[GGA-PBEsol] CuCa2 (Pnma, orthorhombic): unit-cell volume (Z = 4) = 352.0 Å³
[MEAM (force field)] Ni4Co3 (R3, rhombohedral): unit cell volume (hexagonal axes) = 231.3 Å³, number of formula units Z = 3
[GFN1-xTB (tight binding)] Ti3CN2 (C2/c, monoclinic): volume of the conventional unit cell = 226.2 Å³, number of formula units Z = 4, volume per atom = 9.424 Å³
[HSE] CaScCu2Ge2 (P-3m1): unit cell volume = 111.2 Å³, number of formula units Z = 1
[vdW-DF2] Ge5SSe2Te2 (R3m, rhombohedral): cell volume V (hexagonal axes, 30 atoms) = 892.2 Å³
[r2SCAN+U+rVV10] MnCu2Tl3Br9 (P-3m1, trigonal): cell volume = 403.1 Å³, number of formula units Z = 1
[r2SCAN+D3(BJ)] Bi-II: unit cell volume = 131.2 Å³, number of atoms in the cell = 4
[GGA-PBEsol] beta-Li3Sb: volume of the unit cell = 273.7 Å³, number of atoms in the cell = 16, volume per atom = 17.10 Å³
[DFT-LDA] CsClF6 (R-3, rhombohedral): volume of the unit cell (hexagonal axes, Z = 3) = 356.4 Å³
[GAM] V4N3 (I4/mmm): unit cell volume (14 atoms) = 133.9 Å³
[r²SCAN] AgAcH3 (Pm-3m, cubic): unit-cell volume = 66.10 Å³, number of atoms in the cell = 5, volume per atom = 13.22 Å³
[r2SCAN+rVV10] In3BiTe4 (Pm-3m, cubic): volume of the conventional unit cell (Z = 1) = 248.2 Å³
[r²SCAN] Co2RhPt (Cmcm): cell volume = 207.0 Å³, number of atoms in the cell = 16, volume per atom = 12.94 Å³
[r²SCAN] Ba3CaTa2O9 (P-3m1): conventional cell volume (15 atoms) = 220.7 Å³
[HSE06+D3] Zr2Se3S3 (Pm, monoclinic): volume of the conventional unit cell = 168.3 Å³, number of formula units Z = 1
[SevenNet-l3i5 (machine-learned potential)] AlBAs2 (R3m): volume of the conventional unit cell (hexagonal axes) = 226.8 Å³, number of formula units Z = 3